We ran r2SCAN and r2SCAN+rVV10 on NaSnN in P63mc (remark: signs depend on the cell's orientation) and found that its linear electrooptic coefficient r51 (ionic term) is -0.16 pm/V, its linear electrooptic coefficient r33 (ionic term) is 1.08 pm/V and its linear electrooptic coefficient r13 (ionic term) is -0.61 pm/V. We ran DFT (PBEsol) on Ta2NbRu6Pt3 in C2/m (at 8 GPa) and found that its lowest Γ-point phonon frequency excluding acoustic modes (imaginary reported as negative) is 101.7 cm^-1. When Fr3HI2 in P-3m1, #164 is calculated with hybrid DFT (HSE06), the calculated minimum direct band gap is 3.89 eV, the calculated band gap with SOC is 3.62 eV and the calculated lowest direct bandgap including spin-orbit interaction is 3.83 eV. We ran r2SCAN+rVV10 on a HgGa4Sb4Te(11-20) slab in R3m, #160 (HgGa4Sb4Te-terminated, with HgGa4Sb4Te beneath) and found that its vertical relaxation of surface antimony (negative towards the centre of the slab) is 0.23 Å, its vertical relaxation of surface gallium (negative towards the centre of the slab) is -0.55 Å, its vertical relaxation of surface tellurium (negative towards the centre of the slab) is 0.52 Å and its vertical relaxation of surface mercury (negative towards the centre of the slab) is -0.31 Å.